Computed values

According to DFT (PBEsol), D022 Al3V (shear strain of +4.5% between the [100] and [001] directions) has a wavenumber of the lowest-lying optical phonon at the Brillouin zone centre (negative if imaginary) of 218.2 cm⁻¹.

At the DFT (PBEsol) level, ordered Mg0.5Zn0.5SnAs2 (I-4, no. 82) (under biaxial strain of +2% in the (100) plane, other dimensions fixed) shows a wavenumber of the lowest-lying optical phonon at the Brillouin zone centre (negative if imaginary) of 61.15 cm⁻¹.

According to DFT (PBEsol), the zirconium tungsten silicide Zr2WSi6 (C222, no. 21) (fixed Ta2WSi6 cell) has a wavenumber of the lowest-lying optical phonon at the Brillouin zone centre (negative if imaginary) of 112.4 cm⁻¹.

At the DFT-LDA level, the zirconium aluminum silicide ZrAl2Si (I4/mmm, no. 139) shows a wavenumber of the lowest-lying optical phonon at the Brillouin zone centre (negative if imaginary) of 113.7 cm⁻¹.

According to r2SCAN meta-GGA, corundum V2O3 (R-3c) (-1% biaxial strain in the (10-10) plane) (remark: doubtful) has a wavenumber of the lowest-lying optical phonon at the Brillouin zone centre (negative if imaginary) of 33.26 cm⁻¹.

According to HSE06 hybrid DFT, intermetallic V2CuAl (P4/mmm, no. 123) has a wavenumber of the lowest-lying optical phonon at the Brillouin zone centre (negative if imaginary) of 192.5 cm⁻¹.

At the SevenNet-l3i5 (machine-learned potential) level, Bi2Si2O7 (C2/m, no. 12) shows a wavenumber of the lowest-lying optical phonon at the Brillouin zone centre (negative if imaginary) of 58.46 cm⁻¹.

According to HSE06 hybrid DFT, the strontium aluminum tantalum oxide Sr2AlTaO6 (I4/m, no. 87) has a wavenumber of the lowest-lying optical phonon at the Brillouin zone centre (negative if imaginary) of 45.74 cm⁻¹.

According to PET-MAD-S 1.6 (machine-learned potential), ordered Cs0.5Rb0.5CdP (P4mm, no. 99) has a wavenumber of the lowest-lying optical phonon at the Brillouin zone centre (negative if imaginary) of 62.88 cm⁻¹, an average κ_L at room temperature of 1.879 W m⁻¹ K⁻¹, an in-plane (⊥ c) lattice thermal conductivity at room temperature of 2.398 W m⁻¹ K⁻¹, a lattice thermal conductivity in the c direction at room temperature of 0.840 W m⁻¹ K⁻¹ and an average κ_L at room temperature (isotopically pure) of 1.893 W m⁻¹ K⁻¹.

At the DFT (PBEsol) level, Zn3PCl3 (Pm, no. 6) shows a wavenumber of the lowest-lying optical phonon at the Brillouin zone centre (negative if imaginary) of 53.58 cm⁻¹, an ε_∞ (isotropic average) of 4.422 and a mean long-wavelength refractive index of 2.103.

At the HSE06 hybrid DFT level, the strontium copper oxide Sr2CuO3 (Immm, no. 71) (-2% (010) biaxial strain) shows a wavenumber of the lowest-lying optical phonon at the Brillouin zone centre (negative if imaginary) of 121.6 cm⁻¹.

At the PET-MAD-S 1.6 (machine-learned potential) level, intermetallic Pt6SnPb5 (R32, no. 155) (under biaxial strain of -2.25% in the (0001) plane, other dimensions fixed) shows a wavenumber of the lowest-lying optical phonon at the Brillouin zone centre (negative if imaginary) of 56.10 cm⁻¹.

According to PET-OMat-S (machine-learned potential), ordered Cd0.2Hg0.4Zn0.4Se (I-4m2, no. 119) (+2% (001) biaxial strain) has a wavenumber of the lowest-lying optical phonon at the Brillouin zone centre (negative if imaginary) of 24.21 cm⁻¹.

At the DFT (PBEsol) level, AgSb3O6 (P2/m) (on the lattice of AgBi3O6) shows a wavenumber of the lowest-lying optical phonon at the Brillouin zone centre (negative if imaginary) of -118.8 cm⁻¹.

At the DFT (PBEsol) level, ZnAgAsO4 (I-4, no. 82) shows a wavenumber of the lowest-lying optical phonon at the Brillouin zone centre (negative if imaginary) of 45.00 cm⁻¹, an ε_∞ (isotropic average) of 3.950, a mean long-wavelength refractive index of 1.987 and an optical anisotropy Δn (n_e − n_o) of -0.096.

According to DFT (PBEsol), In2N (I41/amd) has a wavenumber of the lowest-lying optical phonon at the Brillouin zone centre (negative if imaginary) of -77.89 cm⁻¹.

According to MACE-MPA-0 (machine-learned potential), TaNb2Ti2Mo (Cmmm) has a wavenumber of the lowest-lying optical phonon at the Brillouin zone centre (negative if imaginary) of -39.42 cm⁻¹.

At the PBEsol0 level, the cesium tin chloride CsSnCl3 (I4/mcm, no. 140) shows a wavenumber of the lowest-lying optical phonon at the Brillouin zone centre (negative if imaginary) of -83.22 cm⁻¹.

According to r2SCAN meta-GGA, the silver gold sulfide Ag3AuS2 (R32, no. 155) has a wavenumber of the lowest-lying optical phonon at the Brillouin zone centre (negative if imaginary) of 32.27 cm⁻¹.

At the DFT (PBEsol) level, Ga5N4Sb (R3m, no. 160) shows a wavenumber of the lowest-lying optical phonon at the Brillouin zone centre (negative if imaginary) of 30.85 cm⁻¹.

At the DFT (PBEsol) level, ordered HgS0.25Se0.75 (R-3m, no. 166) shows a wavenumber of the lowest-lying optical phonon at the Brillouin zone centre (negative if imaginary) of -71.86 cm⁻¹.

At the Stillinger-Weber (force field) level, Cd3ZnS3Te (Pm) shows a wavenumber of the lowest-lying optical phonon at the Brillouin zone centre (negative if imaginary) of 79.28 cm⁻¹.

According to r2SCAN meta-GGA, ordered Ga0.5Al0.5O (R-3m, no. 166) (+1.2% axial strain in the [1-100] direction) has a wavenumber of the lowest-lying optical phonon at the Brillouin zone centre (negative if imaginary) of 118.4 cm⁻¹.

At the DFT (PBEsol) level, intermetallic VPd (Pmma, no. 51) (-0.75% axial strain in the [100] direction) shows a wavenumber of the lowest-lying optical phonon at the Brillouin zone centre (negative if imaginary) of 87.57 cm⁻¹.